Computed values

Task: estimate the r2SCAN result for ScZn17Al [R3m].
Answer: states at the Fermi level 0.22 per eV per atom

Task: estimate the r²SCAN+rVV10 result for orthorhombic AlInSeS$_2$ [#36] (absolute temperature 600 K).
Answer: lattice thermal conductivity within one 100 nm grain (a) 2.4 W/(m K), lattice thermal conductivity within one 100 nm grain (b) 0.39 W/(m K) and lattice thermal conductivity within one 100 nm grain (c) 1.9 W/(m K)